Task: estimate the GGA-PBEsol result for Li₂HI in P4/mmm.
Answer: ρ 2.944 g/cm3, mean nearest-neighbour distance 2.657 Å, H–neighbour distance averaged over the 6 closest atoms 2.714 Å and I–neighbour distance averaged over the 6 closest atoms 2.714 Å

Q: What does GGA-PBE give for BeF₂ in Imm2?
A: The ρ is 1.27 g/cm3, the energy relative to the most stable decomposition products is 23 meV/atom and the energy of cohesion is 5.25 eV per atom.
Measurements on BeF2 (amorphous) find a density of 1.986 g/cm³ (298 K). Measurements on BeF2 (phase not stated) find a cohesive energy of 5.187 eV per atom.

Task: estimate the r²SCAN result for YPdGe₂ in Immm.
Answer: ρ 7.32 g/cm3, energy relative to the most stable decomposition products 7 meV/atom, energy of cohesion 4.79 eV per atom and electronic density of states at the Fermi level N(E_F) 0.33 per eV per atom

Q: What does r²SCAN give for Ti₄GaC₃ in R-3m?
A: The ρ is 5.19 g/cm3, the energy relative to the most stable decomposition products is 15 meV/atom, the energy of cohesion is 6.48 eV per atom and the electronic density of states at the Fermi level N(E_F) is 0.23 per eV per atom.

Q: What does r²SCAN give for Tl2TiF6 in P-3m1?
A: The ρ is 6.53 g/cm3 and the energy of cohesion is 4.57 eV per atom.

Task: estimate the GGA-PBE result for Pb₂S₅O₆(SO₄) in P1.
Answer: ρ 3.67 g/cm3, energy relative to the most stable decomposition products 41 meV/atom and energy of cohesion 4.17 eV per atom

Q: What does r²SCAN give for YbNi₄As₂ in P4₂/mnm?
A: The ρ is 9.63 g/cm3, the energy of cohesion is 4.37 eV per atom and the electronic density of states at the Fermi level N(E_F) is 0.89 per eV per atom.

Task: estimate the r2SCAN+U result for La₂CuTiO₆ in P2₁/c.
Answer: ρ 6.54 g/cm3 and energy relative to the most stable decomposition products 12 meV/atom

Task: estimate the r²SCAN result for Lu₄Zr₄O₃ in I4/mmm (spin-restricted).
Answer: ρ 9.15 g/cm3, energy of cohesion 5.99 eV per atom and electronic density of states at the Fermi level N(E_F) 0.842 per eV per atom

Q: What does r2SCAN+U give for Co2TeO6 in P42/mnm?
A: The ρ is 6.57 g/cm3.

Q: What does r2SCAN+rVV10 give for half-Heusler LiCdSb?
A: The ρ is 5.57 g/cm3 and the energy of cohesion is 2.29 eV per atom.

Task: estimate the r²SCAN result for LaMgAlTe₄ in I222.
Answer: ρ 5.12 g/cm3 and energy of cohesion 3.73 eV per atom

Task: estimate the r²SCAN result for CaAl₂SiO₆ in C2.
Answer: ρ 3.44 g/cm3, energy relative to the most stable decomposition products 20 meV/atom and energy of cohesion 6.39 eV per atom
As measured, CaAl2SiO6 (kushiroite, C2/c) has a density of 3.4 g/cm³.

Q: What does optB86b-vdW give for POI₃ in R3m?
A: The ρ is 3.88 g/cm3 and the energy relative to the most stable decomposition products is 154 meV/atom.

Task: estimate the GGA-PBE result for Np₃Os₄Pt₅ in R3m.
Answer: ρ 18.66 g/cm3, energy relative to the most stable decomposition products 150 meV/atom, energy of cohesion 6.65 eV per atom and electronic density of states at the Fermi level N(E_F) 1.69 per eV per atom

Q: What does r²SCAN give for Ra₃Ga₃NbSi₂O₁₄ in P1?
A: The ρ is 6.17 g/cm3, the energy relative to the most stable decomposition products is 20 meV/atom and the energy of cohesion is 5.78 eV per atom.

Q: What does r2SCAN+rVV10 give for GeTe in R-3m?
A: The ρ is 5.84 g/cm3, the energy of cohesion is 3.35 eV per atom and the electronic density of states at the Fermi level N(E_F) is 0.034 per eV per atom.
In experiments on GeTe (R3m), the density is 6.14 g/cm³ and the cohesive energy is 589 kJ/mol (heats of formation).

Task: estimate the r²SCAN result for Li₄FePd₅ in P4/mmm.
Answer: ρ 7.75 g/cm3, energy relative to the most stable decomposition products 37 meV/atom, energy of cohesion 3.48 eV per atom and electronic density of states at the Fermi level N(E_F) 0.35 per eV per atom

Q: What does r²SCAN give for Ca₇Ir₃ in Im-3m?
A: The ρ is 5.35 g/cm3, the energy of cohesion is 3.88 eV per atom and the electronic density of states at the Fermi level N(E_F) is 0.56 per eV per atom.

Q: What does r²SCAN give for NiSi in I4/mcm (spin-restricted)?
A: The ρ is 4.50 g/cm3, the energy of cohesion is 4.86 eV per atom and the electronic density of states at the Fermi level N(E_F) is 0.27 per eV per atom.
Experiment gives NiSi (Pnma) a density of 5.93 g/cm³.

Task: estimate the r2SCAN+D4 result for (C₂H₈N)₂(Br₂)Br₂ in C2/m.
Answer: ρ 2.19 g/cm3 and energy relative to the most stable decomposition products 80 meV/atom

Task: estimate the r²SCAN result for Lu2In in P63/mmc.
Answer: ρ 9.91 g/cm3, energy relative to the most stable decomposition products -10 meV/atom, energy of cohesion 4.10 eV per atom and electronic density of states at the Fermi level N(E_F) 0.93 per eV per atom

Task: estimate the r²SCAN result for LiSeCN in Pnma.
Answer: ρ 2.77 g/cm3, energy relative to the most stable decomposition products 224 meV/atom and energy of cohesion 4.44 eV per atom

Q: What does r2SCAN+U give for double perovskite Sr₂CaUO₆?
A: The ρ is 5.98 g/cm3 and the energy relative to the most stable decomposition products is -18 meV/atom.